Simulation summary

SCAN run on PdRhIn2 in Fm-3m finished: conventional cell volume (16 atoms) = 268.1 Å³
r2SCAN+U run on TiCuGd2O6 in P-1 finished: conventional cell volume = 232.6 Å³, number of atoms in the cell = 20, volume per atom = 11.63 Å³
r2SCAN run on V3Ta2TiC3 in P3m1 finished: conventional cell volume = 109.8 Å³, number of atoms in the cell = 9, volume per atom = 12.20 Å³
PET-OMAD-S (machine-learned potential) run on Ni2LaP2 in I4/mmm finished: conventional cell volume = 149.2 Å³, number of formula units Z = 2
r2SCAN run on Zr5Ga2Si in I4/mcm finished: conventional cell volume (Z = 4) = 628.2 Å³
GFN1-xTB (tight binding) run on Sn2GeSi in R3m finished: conventional cell volume (hexagonal axes) = 332.9 Å³, number of formula units Z = 3
PBEsol run on Pt2Hf3Mg in P4/mmm finished: conventional cell volume = 110.4 Å³, number of atoms in the cell = 6
optPBE-vdW run on Ge3Bi2Se2Te4 in R3m finished: conventional cell volume (hexagonal axes, Z = 3) = 1009 Å³
r2SCAN run on MnTi4Hf in C2/m finished: conventional cell volume (Z = 2) = 199.4 Å³, volume per atom = 16.62 Å³
HSE06 run on In5SiS4 in I4/m (remark: doubtful: this method may have relaxed the cell to another structure than the given one) finished: conventional cell volume = 447.9 Å³, number of formula units Z = 2
PBE run on SnZr3GeC3 in R3m finished: conventional cell volume (hexagonal axes) = 430.2 Å³, number of formula units Z = 3
PBEsol run on PbSi3C4 in Pmm2 finished: conventional cell volume (Z = 1) = 95.54 Å³